- Sr₃Ga₂P₄ (C2/c, No. 15), substitutional neodymium on the strontium site (Nd_{Sr}), Wyckoff 4e, fractional coordinates (0, 0.1, 0.25), defect formation energy minimized over allowed chemical potentials: r2SCAN with HSE06 band edges (remark: further charges may be stable) E_form (E_F at midgap) 0.71 eV
- cubic hafnium(IV) nitride, substitutional silicon on the nitrogen site (Si_{N}), in equilibrium with the host's decomposition products: r2SCAN with HSE06 band edges E_form (E_F at midgap) 10.07 eV
- Ba₃Sr₄O₇ (Immm, No. 71), barium vacancy (V_{Ba}), Wyckoff 4i, x = 0, y = 0, z = 0.15, growth conditions giving the defect its lowest formation energy: r2SCAN with HSE06 band edges (remark: further charges may be stable) E_form (E_F at midgap) 0.28 eV
- CaBi2HfO6 (R3), N on O's site, site 9b at 0.01 0.42 0.78, in the growth that favours it most: r2SCAN with HSE06 band edges E_form (E_F at midgap) 2.77 eV